Calculated properties

crystal & space group & case & theory & remark & result \\
\hline
NH4LiBeF4 & Pna21 & - & r²SCAN & - & Froehlich coupling parameter of the electron polaron 4.88; electron polaron binding energy 293 meV; e⁻ polaron eff. mass 2.4 m_e; mean longitudinal optical phonon energy 56 meV \\
Ca$_3$GaGe$_2$ & Pnma, no. 62 & - & r²SCAN & - & Bader volume averaged over Ca sites 15.9 Å^3; Bader volume averaged over Ga sites 26.7 Å^3; Bader volume averaged over Ge sites 39.6 Å^3 \\
Y(SeO$_3$)F & P2$_1$/m, no. 11 & - & r²SCAN & without LO-TO splitting & highest optical phonon frequency at Γ 866 cm⁻¹ \\
TlAgRhF6 & P312 & - & HSE & - & calculated energy gap 1.26 eV \\
Ba$_2$Ru$_3$O$_{10}$ & C2/m, no. 12 & - & r²SCAN & - & conduction-band effective mass 4.20 m_e \\
amorphous Ti$_{0.53}$Ta$_{0.3}$Al$_{0.17}$O$_{2.06}$ & - & - & r2SCAN+rVV10 & a learned potential made the glass & dielectric constant (electronic part) 4.66; total static dielectric constant 21.6 \\
In$_2$SnO$_5$ & Cmcm, no. 63 & aluminum replacing tin, in the growth environment that most promotes this defect & r2SCAN with HSE06 band edges & further charges may be stable & defect formation energy at the valence band maximum (q = 0) 1.98 eV; defect formation energy at the valence band maximum (q = -1) 3.40 eV \\
IrWSe$_5$ & P1, no. 1 & spin-restricted & r2SCAN+rVV10 & - & volume per atom 21.8 A^3/atom \\
La$_4$Br$_5$Cl & C2/m, no. 12 & - & r2SCAN+rVV10 & - & imaginary dielectric function ε$_2$ (interband only) at 0.5 eV 25; imaginary dielectric function ε$_2$ (interband only) at 0.75 eV 27; imaginary dielectric function ε$_2$ (interband only) at 1 eV 20; imaginary dielectric function ε$_2$ (interband only) at 1.25 eV 11; imaginary dielectric function ε$_2$ (interband only) at 1.5 eV 8.2; imaginary dielectric function ε$_2$ (interband only) at 2 eV 5.9 \\
CaSiN2 & Pbca & interstitial H, in the growth that favours it most & r2SCAN with HSE06 band edges & - & defect formation energy at the valence band maximum (q = +1) -0.79 eV; defect formation energy at the valence band maximum (q = -1) 4.80 eV \\
Li$_2$CeMnS$_4$ & Imma, no. 74 & - & r2SCAN shifted to the HSE06 gap & - & calculated E$_{onset}$ − E$_g$ 0.08 eV; optical absorption edge at 10 μm⁻¹ (direct transitions only) 1.76 eV; coefficient of direct absorption for 589 nm light 21 per μm; ideal solar conversion efficiency of a 0.5 micron thick PV cell without phonon-assisted absorption 29.9 % \\
(C$_6$H$_{18}$N$_2$)Cl$_2$ & P$\bar{1}$, no. 2 & - & r2SCAN+rVV10 & - & effective mass of electrons at an angle of 23° to [1$\bar{1}$1] 0.70 m_e; effective mass of electrons at an angle of 15° to [011] 1.1 m_e; electron m* at 16° relative to the a axis 3.7 m_e \\
WCo3 & I4/mmm & (100) surface, 3.6 Å film & HSE & doubtful & electron work function 4.39 eV \\
Sr$_3$MoO$_6$ & P2$_1$/c, no. 14 & missing oxygen atom & HSE & further charges may be stable; From another starting structure this defect rearranged the whole cell, so a lower form exists, its energies are upper limits, and its levels may be wrong & trap level E$_t$ − E$_v$ (+2/+1) 3.06 eV; trap depth E$_c$ − E$_t$ (+2/+1) 0.64 eV \\
Ca$_2$Rh$_2$Cu & Immm, no. 71 & - & r²SCAN & - & average Ca Bader charge 1.33 e; average Rh Bader charge -1.15 e; average Cu Bader charge -0.37 e \\
Ca$_2$FeVO$_6$ & P2$_1$/c, no. 14 & - & r2SCAN+U & - & Fe 3d orbital occupancy per atom 5.6; centroid of the occupied Fe 3d PDOS (E$_{VBM}$ = 0) -5.57 eV; V 3d orbital occupancy per atom 2.8; centroid of the occupied V 3d PDOS (E$_{VBM}$ = 0) -3.83 eV; O 2p orbital occupancy per atom 5.1; centroid of the occupied O 2p PDOS (E$_{VBM}$ = 0) -2.43 eV \\
Ti6BiN & R-3m & - & r²SCAN & metallic, and in good metals electrons carry most of the heat & K/μ 1.88; longitudinal sound velocity 5.98 km/s; transverse speed of sound 3.34 km/s; mean sound velocity v$_m$ 3.71 km/s; T$_D$ 435 K; minimum lattice contribution to the thermal conductivity 1.1 W/(m·K) \\
CuMg$_2$AlS$_4$ & I$\bar{4}$2m, no. 121 & - & HSE & - & calculated direct gap E$_g$^dir 3.47 eV; ρ 2.68 g/cm3; formation energy with respect to competing phases 19 meV/atom \\
HgFe$_2$S$_2$ & I4/mmm, no. 139 & - & r2SCAN+rVV10 & - & valence-band hole effective mass within the ab plane 0.64 m_e; m$_h$* along c 1.6 m_e \\
K$_2$(HCO$_3$)F·H$_2$O & P2$_1$/m, no. 11 & - & r²SCAN & - & K-site V$_{zz}$ -1.42 ×10²¹ V/m²; asymmetry parameter η of the K EFG tensor 0.43; K quadrupolar coupling magnitude 2.07 MHz; highest-frequency K NQR line 1.07 MHz; C-site V$_{zz}$ 2.72 ×10²¹ V/m²; asymmetry parameter η of the C EFG tensor 0.93 \\
NbP & I4$_1$md, no. 109 & electrons in the conduction band & HSE06 with spin–orbit coupling & - & Seebeck coefficient (1e+18 cm⁻³ doping, 900 K) -9 uV/K; Seebeck coefficient (1e+19 cm⁻³ doping, 900 K) -11 uV/K; Seebeck coefficient (1e+20 cm⁻³ doping, 900 K) -34 uV/K; Seebeck coefficient (1e+21 cm⁻³ doping, 900 K) -95 uV/K \\
BeCdGe$_2$As$_4$ & I$\bar{4}$, no. 82 & +2% uniaxial strain parallel to [001] & r²SCAN & without LO-TO splitting & highest optical phonon frequency at Γ 468 cm⁻¹ \\
K2Mg2SeS2 & C2/m & - & r2SCAN+rVV10 & - & calculated direct gap E$_g$^dir 2.29 eV \\
Ra3TiO5 & I4/mcm & - & r2SCAN shifted to the HSE06 gap & - & refractive index at 589 nm (E ⊥ c) 1.99; refractive index along the c axis at 589 nm 2.00 \\
Sr$_3$CaRh$_6$Zn$_2$ & R3m, no. 160 & - & SG4 & - & DOS within ~0.4 eV of E$_F$ 0.909 states/eV per atom; excess enthalpy over a mechanical mixture of R$\bar{3}$m Sr$_2$Rh$_3$Zn and R$\bar{3}$m Ca$_2$Rh$_3$Zn 4.441 meV/atom \\
amorphous Mo$_{0.51}$Y$_{0.2}$Zr$_{0.17}$Al$_{0.12}$ & - & - & r²SCAN & a learned potential made the glass & mass density 7.04 g/cm3 \\
Ba2MgBi2 & Ibam & - & r2SCAN+rVV10 & - & E_above_hull 0.0 meV/atom; cohesive energy E$_c$ 3.30 eV per atom; ρ 6.08 g/cm3; E$_{form}$ (SOC) -1.004 eV per atom \\
La$_2$IrPd$_3$Ga$_4$ & P$\bar{4}$m2, no. 115 & - & r²SCAN & - & reflectance (λ = 450 nm) 48 %; reflectance (λ = 550 nm) 58 %; reflectance (λ = 633 nm) 58 %; reflectance (λ = 650 nm) 59 % \\
H3Se2 & P1 & - & rev-vdW-DF2 & - & K$_0$ 8 GPa \\
Hf$_2$FeIn & P4/mmm, no. 123 & - & PET-OMat-S (machine-learned potential) & - & volume per atom 18.8 A^3/atom \\
Sr$_2$CrN$_3$ & P$\bar{1}$, no. 2 & missing chromium atom & r2SCAN with HSE06 band edges & - & no. of unpaired electrons for defect charge +2 0.00; no. of unpaired electrons for defect charge +1 1 \\
NiRh3Ga & Cmcm & - & r²SCAN & - & Ni-site V$_{zz}$ 0.44 ×10²¹ V/m²; asymmetry parameter η of the Ni EFG tensor 0.18; Ni quadrupolar coupling magnitude 1.74 MHz; highest-frequency Ni NQR line 0.876 MHz; Ga-site V$_{zz}$ -2.16 ×10²¹ V/m²; asymmetry parameter η of the Ga EFG tensor 0.31 \\